First-principles data

MoN (space group P63/mmc), under 6 GPa
functional: PBEsol
phonon-limited in-plane resistivity ρ_ab at room temperature: 10.15 micro-ohm cm
phonon-limited electrical resistivity ρ_c at room temperature: 39.14 micro-ohm cm
total EPC strength λ: 0.602
electron mean free path λ (300 K): 5.912 nm

V6Sn2O (space group P-3m1), at the lattice parameters of Ti6Sn2O
functional: PBEsol
remark: doubtful
phonon-limited in-plane resistivity ρ_ab at room temperature: 170.5 micro-ohm cm
phonon-limited electrical resistivity ρ_c at room temperature: 109.1 micro-ohm cm
total EPC strength λ: 0.565
electron mean free path λ (300 K): 1.761 nm

AgCuAl2 (space group R3m)
functional: r2SCAN
phonon-limited in-plane resistivity ρ_ab at room temperature: 9.711 micro-ohm cm
phonon-limited electrical resistivity ρ_c at room temperature: 9.300 micro-ohm cm
total EPC strength λ: 0.427
electron mean free path λ (300 K): 11.71 nm

Ru5Rh (space group P-62m)
functional: PBEsol
phonon-limited in-plane resistivity ρ_ab at room temperature: 11.61 micro-ohm cm
phonon-limited electrical resistivity ρ_c at room temperature: 8.366 micro-ohm cm
total EPC strength λ: 0.428
electron mean free path λ (300 K): 7.537 nm

CaMg3La2 (space group P4/mmm), at the lattice parameters of SrMg3La2
functional: PBEsol
phonon-limited in-plane resistivity ρ_ab at room temperature: 70.88 micro-ohm cm
phonon-limited electrical resistivity ρ_c at room temperature: 59.02 micro-ohm cm
total EPC strength λ: 0.394
electron mean free path λ (300 K): 4.034 nm

Mg3AuGa3Ge2 (space group P-62m)
functional: r2SCAN
phonon-limited in-plane resistivity ρ_ab at room temperature: 26.36 micro-ohm cm
phonon-limited electrical resistivity ρ_c at room temperature: 20.82 micro-ohm cm
total EPC strength λ: 0.524
electron mean free path λ (300 K): 8.671 nm

V2Ta (space group P-3m1), at the lattice parameters of V2W
functional: r2SCAN
phonon-limited in-plane resistivity ρ_ab at room temperature: 40.30 micro-ohm cm
phonon-limited electrical resistivity ρ_c at room temperature: 31.95 micro-ohm cm
total EPC strength λ: 1.523
electron mean free path λ (300 K): 1.523 nm